First-principles data

Calculations on TaZnGa (Amm2, no. 38) with r²SCAN yield a N(EF) including spin-orbit coupling of 0.19 per eV per atom.

With r²SCAN+rVV10, we obtain for SrSnTe₃ (Pnma, no. 62) a N(EF) including spin-orbit coupling of 0.29 per eV per atom.

Calculations on ThTc₂Si₂ (I4/mmm, no. 139) with r²SCAN yield a N(EF) including spin-orbit coupling of 0.89 per eV per atom.

With r²SCAN, we obtain for Ba₃Sn₂Ge₂ (Immm, no. 71) a N(EF) including spin-orbit coupling of 0.58 per eV per atom.

With r²SCAN, we obtain for MnFe₂Sn₃ (Cmmm, no. 65) a N(EF) including spin-orbit coupling of 0.61 per eV per atom.

Calculations on Co₂Te₅ (C2/c, no. 15) with r²SCAN yield a N(EF) including spin-orbit coupling of 0.38 per eV per atom.

With r²SCAN, we obtain for Rh₄Zn₂AlSn (P4/mmm, no. 123) a N(EF) including spin-orbit coupling of 0.16 per eV per atom.

Calculations on Hf₂CoSb (P2₁/m, no. 11) with r²SCAN yield a N(EF) including spin-orbit coupling of 0.50 per eV per atom.

With r²SCAN, we obtain for TaV2Pt (Ama2) a N(EF) including spin-orbit coupling of 0.85 per eV per atom and a cohesion energy calculated with SO coupling of 5.97 eV per atom.

With r²SCAN, we obtain for SrHfTaIr₂ (I4̄m2, no. 119) a N(EF) including spin-orbit coupling of 0.58 per eV per atom.

Calculations on RuSnSb₆ (C2/m, no. 12) with r²SCAN+rVV10 yield a N(EF) including spin-orbit coupling of 0.30 per eV per atom.

Calculations on Zr₃NiIr₂Zn₂Al (Amm2, no. 38) with r²SCAN yield a N(EF) including spin-orbit coupling of 0.71 per eV per atom and a cohesion energy calculated with SO coupling of 5.25 eV per atom.

With r²SCAN, we obtain for Ir₂PdZn₉ (P4/mmm, no. 123) a N(EF) including spin-orbit coupling of 0.35 per eV per atom.

With r²SCAN+U, we obtain for LiCuPtO₄ (Imma, no. 74) a N(EF) including spin-orbit coupling of 0.36 per eV per atom.

Calculations on LaZnBi₂ (P4/nmm, no. 129) with r²SCAN+rVV10 yield a N(EF) including spin-orbit coupling of 0.39 per eV per atom.

Calculations on Ca₂Pt₄Sn₃ (Cmce, no. 64) with r²SCAN yield a N(EF) including spin-orbit coupling of 0.44 per eV per atom.

Calculations on Sc₂Rh₄Pt₂B (I4/mmm, no. 139) with r²SCAN yield a N(EF) including spin-orbit coupling of 0.71 per eV per atom and a cohesion energy calculated with SO coupling of 5.98 eV per atom.

With r²SCAN, we obtain for SrCu₄Sb₂ (P4₂/mnm, no. 136) a N(EF) including spin-orbit coupling of 0.27 per eV per atom.

Calculations on Sr₄CuAu₃ (Pmm2, no. 25) with r²SCAN yield a N(EF) including spin-orbit coupling of 0.58 per eV per atom.

With r²SCAN, we obtain for IrPtZn₅ (P4/mmm, no. 123) a N(EF) including spin-orbit coupling of 0.28 per eV per atom and a cohesion energy calculated with SO coupling of 2.96 eV per atom.

Calculations on Ca₂Pt₂Ge (Fdd2, no. 43) with r²SCAN yield a N(EF) including spin-orbit coupling of 0.35 per eV per atom.

Calculations on Mg3Zn2Sn (P4/mmm) with r²SCAN yield a N(EF) including spin-orbit coupling of 0.36 per eV per atom.

With r²SCAN+rVV10, we obtain for ordered HgSe₀.₅S₀.₅ (I4̄2d, no. 122) a N(EF) including spin-orbit coupling of 0.003 per eV per atom.

Calculations on VFe₂Pt₂ (C2/m, no. 12) with r²SCAN yield a N(EF) including spin-orbit coupling of 0.65 per eV per atom and a cohesion energy calculated with SO coupling of 5.19 eV per atom.

Calculations on Ba₂AgAtO₆ (R3̄, no. 148) with r²SCAN yield a N(EF) including spin-orbit coupling of 0.20 per eV per atom.

With r²SCAN, we obtain for BaInSn₄ (F4̄3m, no. 216) a N(EF) including spin-orbit coupling of 0.46 per eV per atom.

With r²SCAN, we obtain for Sc₄Ir₂PdGa (R3̄m, no. 166) a N(EF) including spin-orbit coupling of 0.54 per eV per atom.

Calculations on RuPdZnSn (Pmmm) with r²SCAN yield a N(EF) including spin-orbit coupling of 0.38 per eV per atom.

With r²SCAN, we obtain for ThTc₄Ge₂ (Cmmm, no. 65) a N(EF) including spin-orbit coupling of 0.52 per eV per atom.

With r²SCAN, we obtain for ScHf₄C₃N₂ (R3̄m, no. 166) a N(EF) including spin-orbit coupling of 0.14 per eV per atom and a cohesion energy calculated with SO coupling of 7.57 eV per atom.

Calculations on Ta₃VCr₇Al (P3m1, no. 156) with r²SCAN yield a N(EF) including spin-orbit coupling of 0.68 per eV per atom and a cohesion energy calculated with SO coupling of 4.55 eV per atom.

Calculations on BaPdPbSn₂ (I4mm, no. 107) with r²SCAN yield a N(EF) including spin-orbit coupling of 0.34 per eV per atom.